Computed values

compound, symmetry, theory, mean interband ε2 from 800 to 2500 nm
hexagonal Sr₃Ga₂Al₃, #194, r²SCAN, 26
tetragonal Nb₄Ru₄Ir₅, #87, r²SCAN, 58